Computed values

With HSE06, we obtain for Ag8Y (I4/mmm) (remark: doubtful: it includes the strain energy of another functional's geometry) a heat of formation of -0.05 eV atom⁻¹.

With mBEEF, we obtain for Ir6MnTa (P4/mmm) (remark: doubtful: it includes the strain energy of another functional's geometry) a heat of formation of -0.43 eV atom⁻¹.

Calculations on Pd8Bi2Sb (Immm) with r²SCAN yield a heat of formation of -0.28 eV atom⁻¹.

Calculations on In4Br7 (R-3m) with r2SCAN+rVV10 yield a heat of formation of -0.85 eV atom⁻¹.

Calculations on Al2Zn5S8 (I-4m2) with PET-OMat-S (machine-learned potential) yield a heat of formation of -0.89 eV atom⁻¹.

Calculations on CuNi6Mo2 (P4_2/mnm) with r²SCAN yield a heat of formation of 0.00 eV atom⁻¹.

With LDA, we obtain for Hf3WCN3 (Amm2) (remark: doubtful: it includes the strain energy of another functional's geometry) a heat of formation of -1.50 eV atom⁻¹.

With PBEsol, we obtain for Ga2In2As3Sb (Cmm2) a heat of formation of -0.18 eV atom⁻¹.